Simulation summary

We ran r2SCAN with spin–orbit coupling on SrPtP2O7 [Imma] and found that its Eg (r2SCAN+SOC) is 0.99 eV.